Q: What does PET-OMAD-S (machine-learned potential) give for Sc6In2CN (Fm-3m, No. 225)?
A: The cell volume (Z = 4) is 709.2 Å³.

Task: estimate the r2SCAN result for cesium trifluoride (I4/mcm, No. 140).
Answer: cell volume (Z = 4) 332.0 Å³ and volume per atom 20.75 Å³

Task: estimate the r2SCAN result for AcBO3 (P21/m, No. 11).
Answer: cell volume 140.1 Å³ and number of atoms in the cell 10

Task: estimate the PET-OMat-S (machine-learned potential) result for CaLaCo2Si4 (Amm2, No. 38).
Answer: cell volume 279.3 Å³, number of atoms in the cell 16 and volume per atom 17.46 Å³

Q: What does r2SCAN give for Y3Cu9Al2 (Immm)?
A: The cell volume (28 atoms) is 446.3 Å³ and the volume per atom is 15.94 Å³.

Task: estimate the MACE-MPA-0 (machine-learned potential) result for LiSr4TaNb2O12 (I4/mmm, No. 139).
Answer: cell volume (Z = 2) 540.0 Å³

Task: estimate the HSE06 result for Rb4AuBr3 (Cmmm, No. 65).
Answer: cell volume (Z = 2) 691.5 Å³

Q: What does LDA give for MgZn2-type Na2K?
A: The cell volume is 502.7 Å³, the number of formula units Z is 4 and the volume per atom is 41.90 Å³.

Task: estimate the PBE result for TaNbO5 (Pm, No. 6).
Answer: cell volume (Z = 1) 98.67 Å³ and volume per atom 14.10 Å³

Q: What does PBEsol give for open-framework Si (Si24) (Cmcm)?
A: The cell volume is 517.6 Å³ and the number of atoms in the cell is 24.

Q: What does r²SCAN+rVV10 give for Hg2In2Se3 (R-3m)?
A: The cell volume (hexagonal axes, 21 atoms) is 521.9 Å³ and the volume per atom is 24.85 Å³.

Q: What does r2SCAN give for chiolite (Na5Al3F14)?
A: The cell volume is 501.6 Å³ and the number of formula units Z is 2.

Task: estimate the r2SCAN result for Sc2ON (I41/amd, No. 141).
Answer: cell volume (16 atoms) 178.4 Å³

Q: What does r2SCAN give for K4CaAl2H12 (R-3m, No. 166)?
A: The cell volume (hexagonal axes) is 771.8 Å³, the number of atoms in the cell is 57 and the volume per atom is 13.54 Å³.

Q: What does SevenNet-l3i5 (machine-learned potential) give for PdSnF6 (R-3m, No. 166)?
A: The cell volume (hexagonal axes, Z = 3) is 315.7 Å³.

Task: estimate the PET-OMAD-S (machine-learned potential) result for KNa2Au3As2 (R-3m, No. 166).
Answer: cell volume (hexagonal axes) 563.7 Å³, number of formula units Z 3 and volume per atom 23.49 Å³

Task: estimate the PBEsol result for GdGa2 (P6/mmm, No. 191).
Answer: cell volume 61.84 Å³ and number of formula units Z 1

Task: estimate the MACE-MPA-0 (machine-learned potential) result for TaMoCo6 (P-6m2).
Answer: cell volume 95.00 Å³ and number of formula units Z 1

Task: estimate the r2SCAN result for Ta2NiRu5B2 (P4/mbm).
Answer: cell volume 250.2 Å³, number of formula units Z 2 and volume per atom 12.51 Å³

Task: estimate the r2SCAN result for Au7Al (Fm-3m).
Answer: cell volume 551.4 Å³, number of formula units Z 4 and volume per atom 17.23 Å³

Task: estimate the r²SCAN+rVV10 result for Bi2SbTe (R-3m, No. 166).
Answer: cell volume (hexagonal axes, Z = 3) 388.1 Å³

Task: estimate the r2SCAN result for Sr3SnO4 (R3m, No. 160).
Answer: cell volume (hexagonal axes) 413.8 Å³ and number of atoms in the cell 24

Task: estimate the Stillinger-Weber (force field) result for Cd4ZnS5 (Cm, No. 8).
Answer: cell volume 474.8 Å³ and number of atoms in the cell 20

Q: What does r2SCAN give for pyrite-type stannic oxide (Pa-3, No. 205)?
A: The cell volume is 132.7 Å³ and the number of atoms in the cell is 12.

Q: What does r²SCAN+U give for Mg2MnO4 (P4122, No. 91)?
A: The cell volume is 287.0 Å³ and the number of formula units Z is 4.

Task: estimate the MACE-MPA-0 (machine-learned potential) result for rock-salt HgO (Fm-3m).
Answer: cell volume 120.2 Å³, number of atoms in the cell 8 and volume per atom 15.03 Å³

Q: What does optB88-vdW give for CoRu2Ni (Cm)?
A: The cell volume (Z = 2) is 99.05 Å³.

Q: What does PBEsol give for TbNi2B6 (Cmmm, No. 65)?
A: The cell volume (Z = 2) is 160.9 Å³.

Q: What does PBEsol give for CuIn2AsTe2 (I-4m2, No. 119)?
A: The cell volume is 349.7 Å³ and the number of atoms in the cell is 12.

Task: estimate the r2SCAN result for YCoAsH (P4/nmm, No. 129).
Answer: cell volume 111.3 Å³ and number of atoms in the cell 8

Task: estimate the r2SCAN result for La4CoGe2 (P21/m, No. 11).
Answer: cell volume (Z = 2) 382.2 Å³

Q: What does HSE06 give for Ni6Cu2SnPb11 (Pm)?
A: The cell volume (Z = 1) is 428.2 Å³.